{"compound": "KCd₁₃", "space_group": "Fm3̄c", "system": "Al substitutional on Cd (12-fold site), site fraction 1/26", "method": "GGA-PBEsol", "ΔE_sub [eV]": 0.18}
{"compound": "Mg₂Zn₃CdO₆", "space_group": "Cm", "method": "SevenNet-l3i5 (machine-learned potential)", "Hill-averaged shear modulus G_H [GPa]": 35.82, "VRH-averaged elastic modulus E [GPa]": 97.47, "highest Γ-point phonon frequency of the simulation cell [cm-1]": 575.1, "mixing enthalpy with respect to P3m1 MgZn₂O₃ and P3m1 MgCd₂O₃ [meV atom⁻¹]": 14.37, "Poisson's ratio (Voigt–Reuss–Hill average)": 0.361, "longitudinal wave velocity of the polycrystalline aggregate [km/s]": 5.852}
{"compound": "Pb₃Sb₂Te₂S₄", "space_group": "R3̄m", "method": "r²SCAN+rVV10", "formation energy from the elements [eV atom⁻¹]": -0.45}
{"compound": "YPt₂In", "space_group": "Fm3̄m", "method": "r²SCAN", "crystal density [g/cm^3]": 12.76, "decomposition energy (negative if stable) [meV atom⁻¹]": 84, "cohesive energy [eV atom⁻¹]": 5.45, "total DOS at the Fermi energy [per eV per atom]": 0.41}
{"compound": "Ti₆C₃O₄", "space_group": "C2/m", "method": "r²SCAN+rVV10", "maximum plasma frequency over all directions [eV]": 5.62, "largest minus smallest principal plasma frequency [eV]": 3.42}
{"compound": "elemental silicon-I", "expt.": "shear modulus 65.97 GPa (298 K, quasi-isotropic), Young's modulus 160 GPa (298 K), C11 166 GPa (single crystal, 300 K), C12 63.93 GPa (diamond, 298 K, p-type, 410 ohm cm, ultrasound), C44 79.56 GPa (cubic, single crystal)", "method": "DFT-LDA", "Hill-averaged shear modulus G_H [GPa]": 62.32, "VRH-averaged elastic modulus E [GPa]": 153.7, "c11 [GPa]": 159.2, "c12 [GPa]": 64.27, "c44 [GPa]": 74.78}
{"compound": "LiSc(CN₂)₂", "space_group": "R3̄m", "method": "r²SCAN+D4", "V/N [A^3/atom]": 11.4}
{"compound": "rubidium fluorosulfite", "space_group": "P2₁/m", "method": "r²SCAN", "highest Γ-point phonon frequency without LO–TO splitting [cm-1]": 1186, "phonon frequency ω of the strongest Raman-active mode with 120 < ω < 400 cm⁻¹ [cm-1]": 363, "Raman efficiency of the most intense line between 120 and 400 cm⁻¹ [10⁻⁹ per cm and steradian]": 62.0, "total Raman efficiency S_tot in the 120–400 cm⁻¹ window without LO lines [10⁻⁹ per cm and steradian]": 91.0, "area of the most intense Raman band in the 120–400 cm⁻¹ range as a percentage of the full-spectrum area [%]": 27}
{"compound": "cobalt monogermanide", "space_group": "Pnma", "system": "nonmagnetic calculation", "expt.": "CoGe (Ni3Sn4 type, C2/m): density 8.24 g/cm³ (pycnometric)", "method": "r²SCAN", "crystal density [g/cm^3]": 8.51, "cohesive energy [eV atom⁻¹]": 4.35, "total DOS at the Fermi energy [per eV per atom]": 0.726}
{"compound": "BeMn₂O₄", "space_group": "P2₁/c", "method": "r²SCAN+U", "formation energy from the elements [eV atom⁻¹]": -2.28}
{"compound": "Sb2O3", "space_group": "P21/m", "expt.": "Sb2O3 (orthorhombic (valentinite), Pccn): density 5.67 g/cm³ (298 K); Sb2O3 (phase not stated): cohesive energy 4.0547 eV per atom (0 K)", "method": "r²SCAN+rVV10", "crystal density [g/cm^3]": 5.84, "decomposition energy (negative if stable) [meV atom⁻¹]": 18, "cohesive energy [eV atom⁻¹]": 4.26}
{"compound": "K₂RuSbO₆", "space_group": "R3̄", "method": "r²SCAN", "cohesive energy [eV atom⁻¹]": 4.32}